r²SCAN+rVV10 with HSE06 band edges predicts that tetragonal PrOCl(001) covered by trigonal SrMg2Bi2(0001) (remark: 4f levels left out) has a valence band offset ΔEv (positive if lower in PrOCl) of 4.94 eV and a conduction band offset ΔEc (positive if lower in PrOCl) of -0.392 eV.
DFT (r2SCAN) gives Hf2N in R-3m a Drude plasma energy ħΩ_p of 3.73 eV, a vF,rms of 4.27 ×10⁵ m/s, an electrical resistivity times electron MFP of 17.4 ×10⁻¹⁶ Ω m², a plasma frequency along the direction where it is lowest of 2.94 eV, an ωp,max of 4.07 eV and a ρλ product along the best axis of 15.2 ×10⁻¹⁶ Ω m².
r²SCAN+D3(BJ)-ATM predicts that Mg2Zn3STe4 in R3m has a me* of 0.16 m₀.
DFT (r2SCAN) gives CaLaRh2As2 in Imm2 an avg. Bader charge (Ca) of 1.44 e, an avg. Bader charge (La) of 1.61 e, an avg. Bader charge (Rh) of -0.78 e and an avg. Bader charge (As) of -0.75 e.
r²SCAN+rVV10 predicts that a (010)-oriented surface of C6H5Br3Se in C2/c (top layer half a plane of Br, then 2 Se, from the bulk band edges) has a surface EA of 4.86 eV.
r²SCAN + spin-orbit coupling predicts that holes in the valence band of rubidium silver niobium sulfide (Rb2AgNbS4) in Fddd has a thermopower at 600 K for a doping level of 1e+18 cm⁻³ of 736 μV/K, a thermopower at 600 K for a doping level of 1e+19 cm⁻³ of 538 μV/K, a thermopower at 600 K for a doping level of 1e+20 cm⁻³ of 341 μV/K and a thermopower at 600 K for a doping level of 1e+21 cm⁻³ of 157 μV/K.
hybrid DFT (HSE06) predicts that Ra(OH)Br in Pnma has a calculated lowest direct bandgap of 5.27 eV, a calculated band gap including spin-orbit coupling of 5.11 eV and a calculated direct gap Eg,dir with spin-orbit coupling included of 5.11 eV.
DFT (r2SCAN) gives YMg3Pt intermetallic in P21/m a stiffness coefficient c11 of 99.2 GPa, a stiffness coefficient c12 of 33.9 GPa, a stiffness coefficient c13 of 41.3 GPa, a stiffness coefficient c22 of 110 GPa, a stiffness coefficient c23 of 24.8 GPa and a stiffness coefficient c33 of 113 GPa.